Simulation summary

Within r²SCAN+rVV10, KLiZnCl4 [P21/m] is found to have a field gradient Vzz (K) of -0.95 ×10²¹ V/m², a field gradient's asymmetry (K) of 0.34, a quadrupole coupling size (K) of 1.39 MHz, a highest NQR line (K) of 0.706 MHz, a field gradient Vzz (Li) of 0.033 ×10²¹ V/m² and a field gradient's asymmetry (Li) of 0.14.
YGaSn [P3m1] was studied in r2SCAN, where its field gradient Vzz (Sn) equals -2.85 ×10²¹ V/m² and its field gradient's asymmetry (Sn) equals 0.00.
Sr₂CmRuO₆ [No. 14] was studied in r2SCAN, where its field gradient Vzz (Sr) equals -4.59 ×10²¹ V/m², its field gradient's asymmetry (Sr) equals 0.33, its quadrupole coupling size (Sr) equals 33.9 MHz, its highest NQR line (Sr) equals 5.59 MHz, its field gradient Vzz (Ru) equals 0.65 ×10²¹ V/m² and its field gradient's asymmetry (Ru) equals 0.42.
Within r²SCAN+U, BaLaTi2O6 [P4/mmm] is found to have a field gradient Vzz (Ba) of 3.01 ×10²¹ V/m², a field gradient's asymmetry (Ba) of 0.00, a quadrupole coupling size (Ba) of 17.2 MHz, a highest NQR line (Ba) of 8.59 MHz, a field gradient Vzz (La) of -1.09 ×10²¹ V/m² and a field gradient's asymmetry (La) of 0.00.
Sr₃CrN₃ [No. 176] was studied in r2SCAN, where its field gradient Vzz (Sr) equals 3.81 ×10²¹ V/m², its field gradient's asymmetry (Sr) equals 0.15, its quadrupole coupling size (Sr) equals 28.1 MHz, its highest NQR line (Sr) equals 4.67 MHz, its field gradient Vzz (Cr) equals 13.2 ×10²¹ V/m² and its field gradient's asymmetry (Cr) equals 0.00.
Within r2SCAN, CaYRh₂Ga [No. 44] is found to have a field gradient Vzz (Rh) of -13.7 ×10²¹ V/m², a field gradient's asymmetry (Rh) of 0.61, a field gradient Vzz (Ga) of 12.5 ×10²¹ V/m², a field gradient's asymmetry (Ga) of 0.39, a quadrupole coupling size (Ga) of 51.5 MHz and a highest NQR line (Ga) of 26.4 MHz.
Within r2SCAN, Mg₂RhAg [No. 123] is found to have a field gradient Vzz (Ag) of -4.59 ×10²¹ V/m² and a field gradient's asymmetry (Ag) of 0.00.
KBaGdWO₆ [No. 216] was studied in r2SCAN, where its field gradient Vzz (K) equals 0.00 ×10²¹ V/m², its field gradient Vzz (Ba) equals 0.00 ×10²¹ V/m², its field gradient Vzz (Gd) equals 0.00 ×10²¹ V/m², its field gradient Vzz (W) equals 0.00 ×10²¹ V/m², its field gradient Vzz (O) equals -1.31 ×10²¹ V/m² and its field gradient's asymmetry (O) equals 0.28.
TlAcCl₄ [No. 62] was studied in r²SCAN+rVV10, where its field gradient Vzz (Tl) equals 3.35 ×10²¹ V/m², its field gradient's asymmetry (Tl) equals 0.86, its field gradient Vzz (Ac) equals -6.77 ×10²¹ V/m² and its field gradient's asymmetry (Ac) equals 0.31.
Within r2SCAN, Ba₂SrZr₂O₇ [No. 139] is found to have a field gradient Vzz (Ba) of -7.53 ×10²¹ V/m², a field gradient's asymmetry (Ba) of 0.00, a quadrupole coupling size (Ba) of 43.0 MHz, a highest NQR line (Ba) of 21.5 MHz, a field gradient Vzz (Sr) of 0.60 ×10²¹ V/m² and a field gradient's asymmetry (Sr) of 0.00.
Sc₂Rh₂GaAl₃ [No. 8] was studied in r2SCAN, where its field gradient Vzz (Ga) equals 4.32 ×10²¹ V/m², its field gradient's asymmetry (Ga) equals 0.04, its quadrupole coupling size (Ga) equals 17.9 MHz and its highest NQR line (Ga) equals 8.94 MHz.
Within r2SCAN, MoPd₉Zn₂ [No. 123] is found to have a field gradient Vzz (Mo) of 2.58 ×10²¹ V/m², a field gradient's asymmetry (Mo) of 0.00, a quadrupole coupling size (Mo) of 1.37 MHz, a highest NQR line (Mo) of 0.412 MHz, a field gradient Vzz (Zn) of 0.32 ×10²¹ V/m² and a field gradient's asymmetry (Zn) of 0.00.